First-principles data

Na4TeO5 (P-1) | r2SCAN meta-GGA | elastic constant C$_{24}$: 11.6 GPa | elastic constant C$_{25}$: -3.3 GPa | elastic constant C$_{26}$: 2.4 GPa | elastic constant C$_{34}$: -2.4 GPa | elastic constant C$_{35}$: 5.7 GPa | elastic constant C$_{36}$: 6.1 GPa
IrGe (P213) | DFT-LDA | DOS within ~0.2 eV of E$_F$: 0.174 states/eV per atom
trigonal CeMg$_2$P$_2$ (P-3m1) | r2SCAN meta-GGA | L* (CIELAB colour): 54 | redness (a*): 0.00 | CIE 1976 b* coordinate: -15 | CIELAB chroma C*: 15
C14H12N2O5S (P21) | r2SCAN+rVV10 shifted to the HSE06 gap | absorption threshold for vertical transitions at α = 1 μm⁻¹: 3.35 eV | calculated offset of the absorption onset above the band gap: 0.00 eV | absorption threshold for vertical transitions at α = 10 μm⁻¹: 4.01 eV | direct-transition absorption coefficient α(589 nm): 0.00 per μm | ideal solar cell efficiency for a 0.5 μm thick absorber with direct absorption only: 1.3 %
NbGe2 on 4H-SiC(0001) | r2SCAN with HSE06 band edges (remark: this method failed its lab check) | Schottky barrier to the conduction band: 1.39 eV | Schottky barrier to the valence band: 1.74 eV
monoclinic LaCuSe$_2$ (P2$_1$/c), copper-on-lanthanum antisite, at the defect's most favorable μ limit | r2SCAN with HSE06 band edges | formation energy at the VBM for charge state -1: 1.91 eV | formation energy at the VBM for charge state -2: 2.69 eV | formation energy at the VBM for charge state -4: 7.00 eV
orthorhombic cesium chromate (Cs$_2$CrO$_4$) (Pnma) | r2SCAN shifted to the HSE06 gap | absorption threshold for vertical transitions at α = 1 μm⁻¹: 4.68 eV | calculated offset of the absorption onset above the band gap: 0.02 eV | absorption threshold for vertical transitions at α = 10 μm⁻¹: 4.71 eV | direct-transition absorption coefficient α(589 nm): 0.00 per μm | ideal solar cell efficiency for a 0.5 μm thick absorber with direct absorption only: 0.0 %
OsAsP (Pmn21) | an optimally tuned hybrid (PBE-based) | tuned SR EXX fraction: 7.9 % | WF spread Ω for the orbital used to tune the hybrid: 2.64 Å²
cubic KCd$_{26}$Se$_{26}$I (F-43m) | HSEsol | D$_{calc}$: 5.51 g/cm³ | E$_{hull}$ (compound itself excluded from the hull): 46 meV atom⁻¹
orthorhombic CsPd$_2$Sb (Pmmn) | r2SCAN meta-GGA | formation energy from the elements: -0.5 eV per atom
tetragonal CaZn$_2$Ga$_2$ (I4/mmm) | r2SCAN meta-GGA | intensity reflection coefficient at 450 nm: 54 % | intensity reflection coefficient at 550 nm: 50 % | intensity reflection coefficient at 633 nm: 45 % | intensity reflection coefficient at 650 nm: 45 %
monoclinic gallium(III) sulfide (Ga$_2$S$_3$) (Cm), +1.6% uniaxial deformation along [001] | rVV10 (remark: doubtful) | hole effective mass m$_h$* harmonically averaged over directions: 1.095 m_0
trigonal CdPdNpO$_6$ (P-31c) | r2SCAN meta-GGA | m*$_{DOS}$ (electrons): 11 m_0 | effective conduction band density of states (300 K): 8.7e+20 per cm³ | energy difference from the first conduction band to the next with the same spin: 0.00 eV | hole effective mass: 38 m_0 | hole density-of-states effective mass: 27 m_0 | hole effective density of states (Nv) at 300 K: 3.6e+21 per cm³
CrF5 (P212121) | r2SCAN+U+rVV10 | average on-site plus induced spin moment μ$_s$ per Cr: 1 Bohr magnetons
monoclinic Sn$_2$NbCl$_8$ (C2/m) | r2SCAN+rVV10 | distance to the convex hull: 44 meV atom⁻¹ | cohesive energy per atom: 3.56 eV per atom | D$_{calc}$: 3.33 g/cm³ | ΔH$_f$ (incl. SOC): -1.351 eV per atom
cubic hafnium dodecaboride (HfB$_{12}$) (Fm-3m), (001) surface plane, t$_{film}$ = 7.3 Å | r2SCAN meta-GGA | calculated bandgap: 0.0 eV
hexagonal Zr$_5$CN$_4$ (P-6m2) | r2SCAN meta-GGA | DOS within ~0.2 eV of E$_F$: 0.574 states/eV per atom
monoclinic C$_7$H$_7$ClCuN (P2$_1$/c) | r2SCAN+rVV10 | mean N Bader volume: 13.7 Å^3 | mean H Bader volume: 6.6 Å^3 | mean Cu Bader volume: 12.9 Å^3 | mean C Bader volume: 10.5 Å^3 | mean Cl Bader volume: 30.6 Å^3
triclinic Ca$_2$AgZnF$_8$ (P-1) | r2SCAN meta-GGA | elastic constant C$_{11}$: 93.1 GPa | elastic constant C$_{12}$: 46.8 GPa | elastic constant C$_{13}$: 62.5 GPa | elastic constant C$_{22}$: 144 GPa | elastic constant C$_{23}$: 41.6 GPa | elastic constant C$_{33}$: 98.5 GPa
tetragonal Ba$_2$Cu$_2$CoO$_2$S$_2$ (I4/mmm) | r2SCAN meta-GGA | mean atomic volume: 17 Å3/atom
cubic Rh$_7$Au (Fm-3m) | GFN1-xTB (tight binding) | modulus of rigidity (Hill average): 52.96 GPa | Hill-averaged Young's modulus: 144.9 GPa | elastic stiffness constant C$_{11}$: 262.0 GPa | elastic stiffness constant C$_{12}$: 142.8 GPa | elastic stiffness constant C$_{44}$: 48.97 GPa | Poisson's ratio (Voigt–Reuss–Hill average): 0.368
Pt4GaAl3 (R3) | r2SCAN meta-GGA | mean atomic volume: 15 Å3/atom
hexagonal BaAgBi (P-6m2) | r2SCAN+rVV10 | N_5d(E$_F$) of Ba in states/(eV·Ba atom): 0.010 | N_4d(E$_F$) of Ag in states/(eV·Ag atom): 0.007 | N_6s(E$_F$) of Bi in states/(eV·Bi atom): 0.004 | N_6p(E$_F$) of Bi in states/(eV·Bi atom): 0.042
La3ScO6 (R-3) | HSE06 hybrid DFT | magnetic moment: 0.0 μ_B/atom
rhombohedral Li$_8$Hg$_2$Sn (R-3m) | r2SCAN meta-GGA | mean atomic volume: 18 Å3/atom
monoclinic niobium tetrachloride (NbCl$_4$) (C2/m) | r2SCAN+rVV10 | Nb phonon band center: 198 cm^-1 | Cl phonon band center: 199 cm^-1
CuAu (101)/polar orthorhombic hafnia-type HfO$_2$ (100) interface | r2SCAN+rVV10 (remark: this method failed a lab check: a work of adhesion's change between two substrates) | work of separation W$_{sep}$: 0.850 J/m² | work of adhesion (limited to the metal's work of cohesion): 0.851 J/m² | Young's contact angle: 113 deg
monoclinic Sr$_4$As$_2$ClBr (P2/m), +2% equibiaxial strain in (100) | DFT (PBEsol) | mean atomic volume: 32 Å3/atom
HfO2 (Pca21), Sr on Hf's site next to Sr on Hf's site | HSE06 hybrid DFT (remark: shallow levels aren't counted) | lowest stable net charge: -4 e
orthorhombic Mg$_6$NiAu$_5$ (Cmmm) | r2SCAN meta-GGA | N_3d(E$_F$) of Ni in states/(eV·Ni atom): 0.64 | N_5d(E$_F$) of Au in states/(eV·Au atom): 0.046
tetragonal LaCoPN (P4/nmm) | r2SCAN meta-GGA | 3p-projected electron count per P site in the occupied bands: 3.1 | occupied P 3p band center relative to the Fermi level: -5.27 eV | 2p-projected electron count per N site in the occupied bands: 4.0 | occupied N 2p band center relative to the Fermi level: -4.06 eV
monoclinic TlGdSiS$_4$ (P2$_1$) | r2SCAN+rVV10 shifted to the HSE06 gap | absorption threshold for vertical transitions at α = 1 μm⁻¹: 3.64 eV | calculated offset of the absorption onset above the band gap: 0.15 eV | absorption threshold for vertical transitions at α = 10 μm⁻¹: 4.16 eV | direct-transition absorption coefficient α(589 nm): 0.00 per μm | ideal solar cell efficiency for a 0.5 μm thick absorber with direct absorption only: 0.7 %